[r2SCAN+U+rVV10] NH4FePO4·H2O (Pc): volume = 8.4 Å3/atom
[r²SCAN] scandium vanadium telluride Sc6VTe2 (P-62m): elastic stiffness constant C11 = 115 GPa, elastic stiffness constant C12 = 49.2 GPa, elastic stiffness constant C13 = 40.4 GPa, elastic stiffness constant C33 = 90.7 GPa, elastic stiffness constant C44 = 53.7 GPa
[r2SCAN+rVV10] thallium terbium cadmium chloride TlTbCdCl6 (P-31c): dNN(Cd–Cl) = 2.63 Å, dNN(Tb–Cl) = 2.65 Å, dNN(Tl–Cl) = 3.16 Å
[HISS] Sc2InN (C2/m): density of states within about 0.4 eV of the Fermi energy = 0.373 states/eV per atom